Computed values

| crystal | functional | calculated band gap of the bottom layer [eV] | calculated band gap of the top layer [eV] |
|---|---|---|---|
| tungsten disulfide/germanium diiodide van der Waals heterostructure | HSE06 with r2SCAN's spin-orbit shift | 2.66 | 2.04 |
| gallium(II) sulfide/palladium disulfide van der Waals heterostructure | HSE06 with r2SCAN's spin-orbit shift | 2.21 | 3.30 |